We ran DFT-r2SCAN on La<sub>5</sub>AgPb<sub>3</sub> (P6<sub>3</sub>/mcm, #193) and found that its μ_0M_s is 0.079 T and its Fermi-level spin polarization is 85 %. We ran DFT-r2SCAN on Au2GeBi (R3m) and found that its ε<sub>1</sub> at 633 nm is -21 and its Im(ε) at 633 nm is 27. Experiment gives MgF2 (P42/mnm) a C33 of 204.7 GPa (sellaite, single crystal), a C44 of 55.2 GPa (single crystal, 298 K, ultrasonic pulse) and a C66 of 97.8 GPa (single crystal, 298 K, ultrasonic pulse). We ran B3LYP on rutile MgF<sub>2</sub> (P4<sub>2</sub>/mnm, #136) and found that its elastic stiffness coefficient c<sub>33</sub> is 202 GPa, its elastic stiffness coefficient c<sub>44</sub> is 55.0 GPa and its elastic stiffness coefficient c<sub>66</sub> is 93.0 GPa. We ran DFT-r2SCAN on Ca3In2Ga (P-3m1) and found that its Ca-3d N(E<sub>F</sub>) per eV per Ca atom is 0.30, its In-5s N(E<sub>F</sub>) per eV per In atom is 0.042, its In-5p N(E<sub>F</sub>) per eV per In atom is 0.43, its Ga-4s N(E<sub>F</sub>) per eV per Ga atom is 0.036 and its Ga-4p N(E<sub>F</sub>) per eV per Ga atom is 0.56. When Pd4GaAl3 (R-3m) is calculated with DFT-r2SCAN, the shear elastic modulus is 52.0 GPa, the Young's modulus is 142 GPa, the Poisson ratio (ν) is 0.36, the density ρ is 8.39 g/cm^3, the incompressibility K is 170 GPa and the universal anisotropy factor A<sub>U</sub> is 1.9. When CrPd4Pt (Pmmm) is calculated with DFT-r2SCAN, the E<sub>form</sub> is -0.10 eV/atom. We ran DFT-r2SCAN on Sc<sub>3</sub>IrIn<sub>3</sub>Ge<sub>2</sub> (P-62m, #189) and found that its bare intraband plasma frequency ħω_p is 2.80 eV, its minimum unscreened plasma energy over polarizations is 2.70 eV, its energy of the lowest plasmon mode is 14.31 eV, its solar absorptivity of the opaque material is 51 %, its visible transmittance T<sub>vis</sub> at a film thickness of 10 nm is 22 % and its hyperbolic bandwidth is 0.00 eV. When ordered In<sub>0.625</sub>Ga<sub>0.375</sub>S (Pm, #6) is calculated with DFT-PBEsol (remark: doubtful), the effective mass of electrons is 0.26 m0. We ran DFT-r2SCAN on RhSnSbO<sub>6</sub> (P4<sub>2</sub>nm, #102) and found that its E<sub>hull</sub> is 2 meV atom⁻¹, its cohesive energy is 4.63 eV/atom, its density ρ is 7.07 g/cm^3 and its formation energy E<sub>f</sub> calculated with spin–orbit coupling (SOC) is -1.485 eV/atom. We ran DFT-r2SCAN on Ag<sub>4</sub>GeP<sub>10</sub> (R3m, #160) (at 300 K) (remark: metallic, and in good metals electrons carry most of the heat; the lattice part leaves out scattering by electrons, so may be too high) and found that its κ<sub>L</sub> along a is 1.9 W m⁻¹ K⁻¹, its κ<sub>ph</sub> ∥ b is 1.9 W m⁻¹ K⁻¹ and its LTC along the c-axis is 2.0 W m⁻¹ K⁻¹. We ran DFT-r2SCAN on Zn3Ga (I4/mmm) and found that its mean atomic volume is 15.1 Å3/atom. We ran DFT-r2SCAN on Ba<sub>4</sub>Zr<sub>3</sub>TiO<sub>12</sub> (P4/mmm, #123) and found that its average electronic dielectric constant is 4.80.